Computed values

Formula & Symmetry & Theory & Result \\
\hline
BaMgO$_{2}$ & P3$_{1}$21 & DFT (r2SCAN) & density 4.74 g/cm³; energy above competing phases 55 meV/atom; cohesive energy 5.17 eV/atom \\
Ba$_{5}$Tl$_{3}$ & P6$_{3}$/mcm & DFT (r2SCAN) & density 5.85 g/cm³; energy above competing phases 49 meV/atom; cohesive energy 2.45 eV/atom; states at Fermi level 0.72 per eV per atom \\